Calculated properties

At the DFT-r2SCAN level, NiO21Pb6SbSi6Tl [R-3] shows a formation enthalpy of -2.14 eV/atom.
According to DFT-r2SCAN, the cesium plutonium fluoride CsPu2F6 [C2/m] has a cell volume per atom of 23.8 Å^3/atom.